Computed values

Calculations on elpasolite Cs2NaLaF6 with r²SCAN shifted to the HSE06 gap yield an optical absorption edge at 10 μm⁻¹ (direct transitions only) of 9.39 eV, a direct absorption coefficient at 589 nm of 0.00 per μm and a theoretical maximum power conversion efficiency of a 0.5 μm thick solar cell from direct absorption of 0.0 %.

Calculations on Rb2LiRhF6 (Fm-3m) with r²SCAN shifted to the HSE06 gap yield an optical absorption edge at 10 μm⁻¹ (direct transitions only) of 7.55 eV, a direct absorption coefficient at 589 nm of 0.00 per μm and a theoretical maximum power conversion efficiency of a 0.5 μm thick solar cell from direct absorption of 0.0 %.

Calculations on murdochite-type Ni6MnO8 (Fm-3m) with r²SCAN+U shifted to the HSE06 gap yield an optical absorption edge at 10 μm⁻¹ (direct transitions only) of 4.03 eV, a direct absorption coefficient at 589 nm of 0.00 per μm and a theoretical maximum power conversion efficiency of a 0.5 μm thick solar cell from direct absorption of 0.5 %.

Calculations on Fr2LiMoBr6 (Fm-3m) with r²SCAN+U+rVV10 shifted to the HSE06 gap yield an optical absorption edge at 10 μm⁻¹ (direct transitions only) of 3.92 eV, a direct absorption coefficient at 589 nm of 0.00 per μm and a theoretical maximum power conversion efficiency of a 0.5 μm thick solar cell from direct absorption of 1.2 %.